According to r2SCAN+rVV10 with HSE06 band edges, CdF<sub>2</sub>(111) contacted by WN(0001) (remark: this method failed a lab check: a barrier's change between two metals on one substrate) has an n-SBH of 0.516 eV and a p-SBH of 4.71 eV.
According to r2SCAN+rVV10 with HSE06 band edges, TlAgTe(001) contacted by RuO<sub>2</sub>(100) (remark: this method failed a lab check: a barrier's change between two metals on one substrate) has an n-SBH of 0.77 eV and a p-SBH of 0.11 eV.